Calculations on I41/amd YSi2(001) on C2/m Al2O3(100) with r2SCAN+rVV10 (remark: this method failed a lab check: work of separation) yield a work of separation of 0.356 J/m².

Calculations on Co2MnAl(100) (Fm-3m)/CuAl(001) (C2/m) with r2SCAN+rVV10 yield a work of separation of 4.81 J/m², a shortest distance across of 2.32 Å and a contact potential of 0.360 eV.

Calculations on ZnSnAs2(101) (I-42d)/MgF2(110) (P4_2/mnm) with r2SCAN+rVV10 yield a work of separation of 0.334 J/m², a shortest distance across of 2.21 Å and an interface dipole of -0.0370 eV.

Calculations on NiAl(110) in contact with TaN-terminated TaN(0001) (ε-TaN structure) with r2SCAN+rVV10 yield a work of separation of 2.44 J/m², a work of adhesion (at most twice the metal's surface energy) of 2.44 J/m², a contact angle of 77 degrees and a spacing of 2.01 Å.

With r2SCAN+rVV10, we obtain for SrN6(011) (Fddd)/PrSF(001) (P4/nmm) a work of separation of 0.45 J/m², a shortest distance across of 2.62 Å and an interface dipole of -0.34 eV.

Calculations on CuAlO2(01-12) (R-3m)/RbErO2(0001) (R-3m) with r2SCAN+rVV10 yield a work of separation of 0.32 J/m², a shortest distance across of 3.07 Å and an interface dipole of 1.39 eV.

With r2SCAN+rVV10, we obtain for PdAs2(111) (Pa-3)/Li2Se(111) (Fm-3m) (remark: this method failed a lab check: work of separation) a work of separation of 0.90 J/m².

With r2SCAN+rVV10, we obtain for TiAl(101) in contact with Sc2O3(110) (bixbyite type) (remark: this method failed a lab check: a work of adhesion's change between two substrates) a work of separation of 1.62 J/m², a work of adhesion (at most twice the metal's surface energy) of 1.62 J/m² and a contact angle of 102 degrees.

Calculations on LaTaO4(100) (P2_1/c)/NiF2(100) (P4_2/mnm), lattice match 2 with r2SCAN+rVV10 yield a work of separation of 0.876 J/m², a shortest distance across of 2.02 Å and an interface dipole of -1.73 eV.

Calculations on Ru(0001) on Al-ended V2AlC(0001) (211 MAX structure) with r2SCAN+rVV10 (remark: this method failed its lab check) yield a work of separation of 4.84 J/m², a work of adhesion (at most twice the metal's surface energy) of 4.84 J/m² and a contact angle of 61 degrees.

With r2SCAN+rVV10, we obtain for TiAlN2(001) (P4/mmm) [rock salt (100)]/Li3NbO4(100) (I-43m) (remark: this method failed a lab check: work of separation) a work of separation of 2.90 J/m².

With r2SCAN+rVV10, we obtain for Sb(0001) in contact with LaInO3(100) (orthorhombic perovskite type) (remark: this method failed a lab check: a work of adhesion's change between two substrates) a work of separation of 0.57 J/m² and a work of adhesion (at most twice the metal's surface energy) of 0.57 J/m².